Calculated properties

r²SCAN+rVV10 gives TlIrCl6 [C2] a CBM effective mass of 1.60 m_0.

PET-MAD-S 1.6 (machine-learned potential) gives V2Al [Fmmm] a heat of formation of -0.17 eV atom⁻¹.